Calculated properties

r²SCAN+U+rVV10 run on monoclinic tin vanadium fluoride Sn2VF6 (C2/m) finished: first-order pressure coefficient of the electronic gap = -80.2 meV/GPa, calculated band-gap deformation potential dE_g/d ln V = 2.03 eV, logarithmic volume derivative of the magnetic moment = 0.02, bulk modulus (K) = 25.3 GPa
r²SCAN+rVV10 with HSE06 band edges run on tetragonal magnesium cadmium zinc selenide Mg2CdZnSe4 (I-42m), N substitutional on Se finished: (0/-1) thermodynamic transition level above the valence band edge = 0.54 eV, (0/-1) thermodynamic transition level below the conduction band edge = 2.17 eV
r²SCAN run on orthorhombic strontium palladium silicide Sr2Pd2Si (Fdd2) finished: plasmonic quality factor −ε1/ε2 at 633 nm = 0.30, solar energy absorption of an opaque layer = 46 %, daylight transmittance of a 10 nm film = 36 %, spectral extent of optical hyperbolicity = 0.00 eV, mean interband ε″ (800–2500 nm) = 35
r²SCAN shifted to the HSE06 gap run on trigonal Ca9 F14 O2 (P-3) finished: long-wavelength index of refraction = 1.50, high-frequency relative permittivity = 2.25, refractive index n (λ = 589 nm) = 1.51, optical birefringence (λ → ∞) = 0.010, 589 nm birefringence = 0.011, Vd = 74